Computed values

S vacancy in TlNdS2 (R-3m) (in the growth that favours it most) was studied in r2SCAN+rVV10 with HSE06 band edges, where its formation energy (E_F = E_g/2) equals 2.71 eV.
Within r2SCAN with HSE06 band edges, a H interstitial defect in tetragonal aluminium sulphide (at the chemical potential limit most favorable to the defect) is found to have a formation energy (E_F = E_g/2) of 0.95 eV.
Within r2SCAN+rVV10 with HSE06 band edges, the Sr self-interstitial in SrThBr6 (Pmma, no. 51) (at the chemical potential limit most favorable to the defect) (remark: further charges may be stable) is found to have a formation energy (E_F = E_g/2) of -1.10 eV.
A Sr vacancy in strontium titanium oxide (R-3c, no. 167) (at the chemical potential limit most favorable to the defect) was studied in r2SCAN with HSE06 band edges (remark: further charges may be stable; By its imaginary polar vibration the perfect crystal would distort at 0 K, and these numbers are for the undistorted form), where its formation energy (E_F = E_g/2) equals 1.21 eV.